{"compound": "LaO(O2)", "space_group": "Cmcm", "method": "r2SCAN meta-GGA", "cell volume V (16 atoms) [Å³]": 215.4}
{"compound": "MoPt3Cu2", "space_group": "P4/mmm", "method": "DFT (PBEsol)", "volume of the unit cell [Å³]": 82.75, "number of formula units Z": 1, "volume per atom [Å³]": 13.79}
{"compound": "BeSnPAs", "space_group": "I212121", "method": "PET-OMAD-S (machine-learned potential)", "volume of the unit cell (16 atoms) [Å³]": 330.8}
{"compound": "SnPbSeTe", "space_group": "I-4m2", "method": "MACE-MPA-0 (machine-learned potential)", "cell volume V [Å³]": 507.0, "number of atoms in the cell": 16, "volume per atom [Å³]": 31.69}
{"compound": "MgCd3TeSe3", "space_group": "R3m", "method": "DFT-LDA", "unit cell volume (hexagonal axes, 24 atoms) [Å³]": 670.4, "volume per atom [Å³]": 27.93}
{"compound": "CsZnScS3", "space_group": "Cmcm", "method": "r²SCAN+rVV10", "unit-cell volume (Z = 4) [Å³]": 589.9, "volume per atom [Å³]": 24.58}
{"compound": "Cu7Ni", "space_group": "Fm-3m", "method": "DFT (PBEsol)", "cell volume [Å³]": 358.2, "number of formula units Z": 4}
{"compound": "Ge5C", "space_group": "P-3m1", "method": "DFT (PBEsol)", "conventional cell volume [Å³]": 228.4, "number of atoms in the cell": 12}
{"compound": "AlSeCl", "space_group": "P21/c", "method": "r²SCAN+rVV10", "volume of the unit cell (Z = 4) [Å³]": 309.6, "volume per atom [Å³]": 25.80}
{"compound": "Hf3Zr4GeO16", "space_group": "P-42m", "method": "HSE06 hybrid DFT", "unit-cell volume (Z = 1) [Å³]": 262.6}
{"compound": "GeTiO4", "space_group": "P-421m", "method": "DFT (PBEsol)", "volume of the conventional unit cell [Å³]": 119.0, "number of atoms in the cell": 12}
{"compound": "AlSi2NbO8", "space_group": "I-4m2", "method": "DFT (PBE)", "cell volume (24 atoms) [Å³]": 238.1, "volume per atom [Å³]": 9.919}
{"compound": "PuRhPdAu", "space_group": "Pmmm", "method": "r2SCAN meta-GGA", "volume of the unit cell [Å³]": 71.40, "number of formula units Z": 1}
{"compound": "La6FeRuBi2", "space_group": "R3m", "method": "DFT (PBEsol)", "volume of the conventional unit cell (hexagonal axes, Z = 3) [Å³]": 885.9}
{"compound": "Li2WTcO6", "space_group": "R3", "method": "r²SCAN+U", "conventional cell volume (hexagonal axes) [Å³]": 303.0, "number of atoms in the cell": 30, "volume per atom [Å³]": 10.10}
{"compound": "Hf2GaC", "space_group": "P63/mmc", "method": "DFT (PBEsol)", "volume of the conventional unit cell [Å³]": 127.3, "number of formula units Z": 2, "volume per atom [Å³]": 15.92}